{"compound": "Co7Ge2Si2", "space_group": "#156", "method": "AM05", "remark": "another spin order may be lower", "total spin moment [μB per formula unit]": 1.35}
{"compound": "HfPt", "space_group": "#194", "method": "r²SCAN", "total spin moment per formula unit [μB]": 0.00}
{"compound": "NaTl3VCl6", "space_group": "R-3m", "method": "r2SCAN+U+rVV10", "total magnetic moment per formula unit [μB]": 0.00}
{"compound": "LaNpO4", "space_group": "#123", "method": "r2SCAN+U", "remark": "the magnetic order is undecided", "net moment per formula unit [μB]": 2.00}